First-principles data

At the r2SCAN level, GeO8PbSi2 in Immm, no. 71 shows a S-wave velocity of the polycrystalline material of 4.244 km s⁻¹ and a Debye temperature from elastic wave velocities of 661.8 K.
At the PBEsol+U level, Cl2CrF4La in I4/mmm, no. 139 (remark: doubtful: the cell and its end members may not have kept one structure) shows a ΔE_mix vs. Fm-3m LaCrF6 and Fm-3m LaCrCl6 of -8.091 meV/atom.
According to r2SCAN, CFe6Ge2 in P4/mmm, no. 123 has a n(C 2p) per atom summed over filled states of 3.6 and an occupied C 2p band centre relative to EF of -5.39 eV.
At the HSE06+SOC level, free carriers (electrons) in Ag2InO4Sc in P-3m1, no. 164 shows a thermopower at 300 K for a doping level of 1e+18 cm⁻³ of -380 μV/K, a thermopower at 300 K for a doping level of 1e+19 cm⁻³ of -192 μV/K and a thermopower at 300 K for a doping level of 1e+20 cm⁻³ of -58 μV/K.
According to HSE06+SOC, holes in BaBi2O4 in R-3m has a thermopower at 600 K for a doping level of 1e+18 cm⁻³ of 675 μV/K, a thermopower at 600 K for a doping level of 1e+19 cm⁻³ of 476 μV/K, a thermopower at 600 K for a doping level of 1e+20 cm⁻³ of 280 μV/K and a thermopower at 600 K for a doping level of 1e+21 cm⁻³ of 109 μV/K.
At the r2SCAN+rVV10 level, Tl2PuTe3 in C2/m shows a ⟨V_Bader⟩(Tl) of 31.4 Å3, a ⟨V_Bader⟩(Pu) of 22.8 Å3 and a ⟨V_Bader⟩(Te) of 41.8 Å3.
According to evGW0, rock-salt BaS in Fm-3m has a calculated electronic band gap of 4.09 eV. In experiments on it, the band gap is 3.78 eV (rock salt, indirect).
According to r2SCAN+rVV10, Bi3LaY2 in P-3m1, no. 164 has an orbital-resolved DOS at EF for La 5d (eV⁻¹ per La atom) of 0.14, an orbital-resolved DOS at EF for La 4f (eV⁻¹ per La atom) of 0.032, an orbital-resolved DOS at EF for Y 4d (eV⁻¹ per Y atom) of 0.12, an orbital-resolved DOS at EF for Bi 6s (eV⁻¹ per Bi atom) of 0.00 and an orbital-resolved DOS at EF for Bi 6p (eV⁻¹ per Bi atom) of 0.078.
According to r2SCAN+U+rVV10, (NH4)2MnCl4·2H2O in I-42m, no. 121 has an electron effective mass of 0.42 m₀.
At the r2SCAN level, ordered In0.875Ga0.125P in F-43m, no. 216 shows a temperature coefficient of the conduction band edge at 300 K (fixed lattice) of -0.13 meV/K, a conduction band edge shift due to zero-point motion in a fixed cell of -22 meV and a CBM renormalization at 300 K without thermal expansion of -51 meV.
According to r2SCAN, MoN2Ti in Pmmn, no. 59 has a calculated density of 7.39 g/cm³, an energy above the lowest-energy combination of other phases of 51 meV/atom, a cohesive energy (E_coh) of 6.17 eV per atom and a DOS at the Fermi level of 0.17 per eV per atom.
At the r2SCAN level, Cr3GaN2 in Cmcm, no. 63 shows an E_f of -0.59 eV per atom.